First-principles data

[SevenNet-l3i5 (machine-learned potential)] ScPd5S (space group No. 123): cell volume = 112.5 Å³, number of formula units Z = 1
[r²SCAN] ScIrH3 (space group Cmcm): cell volume (20 atoms) = 177.0 Å³